Calculated properties

Within PET-OMAD-S (machine-learned potential), Rh3Sn (Pm-3m) is found to have a longitudinal wave velocity of the polycrystalline aggregate of 5.349 km/s, a transverse acoustic velocity vT in polycrystalline form of 2.767 km/s and a θD from the mean sound velocity of 375.0 K.
TaNb2W2V (Cmmm) was studied in DFT (PBEsol), where its longitudinal wave velocity of the polycrystalline aggregate equals 4.851 km/s, its transverse acoustic velocity vT in polycrystalline form equals 2.237 km/s and its θD from the mean sound velocity equals 297.1 K.